Crystal & Theory & Remark & Calculated band gap E_g including band-tail states [eV] \\
\hline
amorphous Si65Y21Ta14 oxynitride with 11% N & HSE & a learned potential made the glass & 4.413 \\
amorphous Y0.35Sc0.29Si0.22Al0.14O1.61 & HSE & a learned potential made the glass & 5.46 \\
amorphous Si0.81Mg0.14Y0.05OxNy (N/(N+O) = 0.39) & r²SCAN & a learned potential made the glass & 3.857 \\
amorphous Sr0.51Si0.39Sc0.1OxNy (N/(N+O) = 0.32) & HSE & a learned potential made the glass & 3.459 \\
amorphous Si42Al29Ta29 oxynitride with 29% N & r²SCAN & a learned potential made the glass & 2.635 \\
amorphous Si0.69Ta0.31OxNy (N/(N+O) = 0.06) & HSE & a learned potential made the glass & 4.307 \\